DFT results

| crystal | symmetry | functional | result |
|---|---|---|---|
| Lu2Fe17 | R-3m | r2SCAN | near-Fermi-level density of states (DOS, window half-width ≈ 0.4 eV) 0.575 states/eV per atom; near-EF spin polarization -36.74 %; max. atomic spin moment ms 2.707 μB |
| Tl3PaF7 | Cm | HSE06 | magnitude of the largest Pa magnetic moment within atomic spheres 0.78 μB |